Calculated properties

[vdW-DF2] TiPtZn (Cmcm): conventional cell volume = 200.2 Å³, number of formula units Z = 4
[GGA-PBEsol] RaIrPtSe4O2 (C2): cell volume = 399.2 Å³, number of atoms in the cell = 18, volume per atom = 22.18 Å³
[PET-MAD-S 1.6 (machine-learned potential)] Ta4AlGa (I422): volume of the conventional unit cell = 202.1 Å³, number of formula units Z = 2, volume per atom = 16.84 Å³
[r²SCAN] rock salt LaTe: volume of the unit cell = 273.5 Å³, number of formula units Z = 4
[PET-OMat-S (machine-learned potential)] CdAg2TiS4 (I-4): unit cell volume (Z = 2) = 381.1 Å³, volume per atom = 23.82 Å³
[GGA-PBE] low cristobalite (SiO2): unit cell volume (12 atoms) = 170.0 Å³
[HSE] chalcopyrite MgSnSb2: cell volume V (Z = 4) = 554.3 Å³
[MACE-MPA-0 (machine-learned potential)] Pt5Cu (Cmmm): conventional cell volume (12 atoms) = 180.4 Å³
[HSE] Pb4CdS4Se (R3m): unit cell volume (hexagonal axes) = 772.0 Å³, number of formula units Z = 3
[r²SCAN] MgPdSn (F-43m): conventional cell volume (12 atoms) = 250.1 Å³
[rVV10] Zr2TiS2Se4 (P3m1): unit cell volume = 215.0 Å³, number of atoms in the cell = 9
[r²SCAN+U] Na3Cu3Mn2O10 (Cm): cell volume V = 403.2 Å³, number of atoms in the cell = 36